According to r2SCAN meta-GGA, the V(O) defect in SnO2 glass (mean across sites, Fermi energy at the valence band edge, with molecular O2 as the reference state) (remark: the same calculation in HSE06 failed its lab check; a learned potential made the glass; only 2 of 6 sites gave a value) has a formation energy (charge -2) of 7.68 eV.
According to r2SCAN meta-GGA, the F(i) defect in AlN glass (mean across sites, Fermi energy at the valence band edge, with molecular F2 as the reference state) (remark: the same calculation in HSE06 failed its lab check in oxides; a learned potential made the glass) has a formation energy (charge 0) of -2.99 eV and a formation energy (charge -1) of -2.69 eV.